Calculated properties

scheelite-type BaMoO4 (I41/a)
functional: DFT-PBEsol
volume of the unit cell: 392.0 Å³
number of atoms in the cell: 24